Simulation summary

crystal; symmetry; method; result
KNi2P2; #123; r2SCAN+rVV10; "volume of the conventional unit cell 88.75 Å³; number of formula units Z 1"
FePdNiPt; #123; PBEsol; unit cell volume (Z = 2) 104.4 Å³